When Zr3Ni4Si4 (Immm, no. 71) is calculated with DFT-r2SCAN, the unit cell volume is 311.3 Å³, the number of formula units Z is 2 and the volume per atom is 14.15 Å³. When Hf4CuAu3Ge8 (I-42m) is calculated with DFT-PBEsol, the unit cell volume (32 atoms) is 548.4 Å³. When Al2VS4 (P-3m1, no. 164) is calculated with r2SCAN+rVV10, the unit cell volume is 139.7 Å³ and the number of atoms in the cell is 7. When Sn25Sb2S51 (P3) is calculated with HSE06+D3, the unit cell volume (78 atoms) is 1707 Å³. We ran DFT-r2SCAN on Li7Rh2Ga (Imma, no. 74) and found that its unit cell volume (40 atoms) is 572.4 Å³. We ran DFT-r2SCAN on Mg4AsPN6 (Cm, no. 8) and found that its unit cell volume (24 atoms) is 273.0 Å³ and its volume per atom is 11.38 Å³. When Pb2CaNAs (P4/mmm, no. 123) is calculated with DFT (LDA), the unit cell volume (5 atoms) is 112.1 Å³ and the volume per atom is 22.41 Å³. We ran DFT-PBEsol on Cd2ZnS2Se (Imm2, no. 44) and found that its unit cell volume is 286.6 Å³ and its number of formula units Z is 2. We ran DFT-r2SCAN on MgPt2Ni (C2/m, no. 12) and found that its unit cell volume is 112.7 Å³, its number of formula units Z is 2 and its volume per atom is 14.09 Å³. We ran DFT-r2SCAN on BaCuGaSi2 (I-4m2, no. 119) and found that its unit cell volume (10 atoms) is 198.3 Å³ and its volume per atom is 19.83 Å³. When InAlPSb (R3m, no. 160) is calculated with DFT-PBEsol, the unit cell volume (hexagonal axes) is 323.6 Å³ and the number of formula units Z is 3. When ZnAsP (I212121, no. 24) is calculated with DFT-PBEsol, the unit cell volume (12 atoms) is 232.3 Å³. We ran PBEsol+D3(BJ) on AgSbF4 (P4/mmm, no. 123) and found that its unit cell volume is 84.54 Å³, its number of formula units Z is 1 and its volume per atom is 14.09 Å³. When CaAlF6 (Fm-3m, no. 225) is calculated with DFT-PBEsol, the unit cell volume (32 atoms) is 529.4 Å³ and the volume per atom is 16.54 Å³. We ran DFT-HSE06 on Cu4CoSnSiS7 (P1, no. 1) (remark: not the ground state) and found that its unit cell volume is 266.6 Å³ and its number of atoms in the cell is 14. We ran DFT-r2SCAN on La(CN2)F (Cmcm, no. 63) and found that its unit cell volume (Z = 4) is 265.6 Å³ and its volume per atom is 13.28 Å³.